Simulation summary

tetragonal CaMg3Pd4 [#123]
functional: r2SCAN
product of resistivity and electron mean free path along the least favourable axis: 27.5 ×10⁻¹⁶ Ω m²